Task: estimate the PBE+U result for vanadium aluminum oxide (V₂Al₄O₉) (space group No. 55).
Answer: unit cell volume 351.0 Å³ and number of atoms in the cell 30

Task: estimate the SG4 result for La9Mn2Sn3 (space group P-3m1).
Answer: unit cell volume (14 atoms) 400.5 Å³

Task: estimate the r2SCAN meta-GGA result for Mo₂NiRh intermetallic (space group No. 25).
Answer: unit-cell volume 55.03 Å³ and number of formula units Z 1

Task: estimate the HISS result for TaW₂Al intermetallic (space group No. 71) (remark: doubtful: it relaxed to a cell whose proportions differ from the given one's by over 8%).
Answer: unit cell volume (Z = 2) 130.1 Å³

Q: What does HSE06 hybrid DFT give for MoNi4 (space group I4/m)?
A: The unit cell volume (Z = 2) is 112.4 Å³.

Q: What does PET-MAD-S 1.6 (machine-learned potential) give for YMo5 (space group P4/mmm)?
A: The unit cell volume (Z = 1) is 105.0 Å³.

Task: estimate the optB88-vdW result for SnCdO2 (space group P4mm).
Answer: unit cell volume (4 atoms) 70.19 Å³

Task: estimate the r2SCAN meta-GGA result for Be2AlCN (space group Pnma).
Answer: cell volume V 167.2 Å³ and number of atoms in the cell 20

Q: What does r2SCAN+rVV10 give for potassium yttrium bismuth telluride (K₃YBi₂Te₆) (space group No. 12)?
A: The cell volume V is 863.0 Å³, the number of formula units Z is 2 and the volume per atom is 35.96 Å³.

Task: estimate the r2SCAN meta-GGA result for MoMn3B4 (space group Pm).
Answer: volume of the conventional unit cell (8 atoms) 72.48 Å³

Q: What does MEAM (force field) give for Mn₃Fe₂Co₂ intermetallic (space group No. 160)?
A: The unit cell volume (hexagonal axes, 21 atoms) is 246.6 Å³ and the volume per atom is 11.74 Å³.

Task: estimate the LDA+U result for Mg2GdCu (space group I4/mmm).
Answer: cell volume V (8 atoms) 154.7 Å³

Q: What does r2SCAN meta-GGA give for KCaBr3 (space group Pm-3m)?
A: The cell volume is 181.2 Å³ and the number of atoms in the cell is 5.

Task: estimate the HSE12s result for iron aluminum silicide (Fe₂AlSi) (space group No. 225).
Answer: unit-cell volume (Z = 4) 166.5 Å³

Q: What does GGA-PBEsol give for Sn3GeSi2N8 (space group Pm)?
A: The cell volume is 189.4 Å³, the number of formula units Z is 1 and the volume per atom is 13.53 Å³.

Q: What does r2SCAN meta-GGA give for Mg(CO₂)(SO₄) (space group No. 44)?
A: The volume of the unit cell is 238.5 Å³ and the number of formula units Z is 2.

Task: estimate the r2SCAN meta-GGA result for GaOF (space group Fddd).
Answer: volume of the unit cell 469.0 Å³ and number of formula units Z 16

Q: What does MACE-MPA-0 (machine-learned potential) give for NiAl₆ intermetallic (space group No. 63)?
A: The unit cell volume is 428.8 Å³, the number of atoms in the cell is 28 and the volume per atom is 15.31 Å³.

Q: What does MACE-MPA-0 (machine-learned potential) give for Ge₅S₂Se₃ (space group No. 139)?
A: The unit-cell volume (20 atoms) is 435.9 Å³.

Q: What does MACE-MPA-0 (machine-learned potential) give for GeS₂O₆ (space group No. 14)?
A: The unit cell volume (Z = 2) is 254.2 Å³ and the volume per atom is 14.12 Å³.

Q: What does HSE06 hybrid DFT give for chromium germanide (Cr₃Ge) (space group No. 194)?
A: The unit cell volume (8 atoms) is 95.98 Å³ and the volume per atom is 12.00 Å³.

Task: estimate the GGA-PBEsol result for PdInPb intermetallic (space group No. 46).
Answer: volume of the conventional unit cell (Z = 4) 255.2 Å³ and volume per atom 21.27 Å³

Task: estimate the PBE+D3(BJ) result for In₂Ga₂Te₃S (space group No. 160).
Answer: cell volume (hexagonal axes) 722.3 Å³ and number of formula units Z 3

Task: estimate the GGA-PBEsol result for Fe₅CoPt₄ intermetallic (space group No. 47).
Answer: volume of the conventional unit cell (Z = 1) 129.4 Å³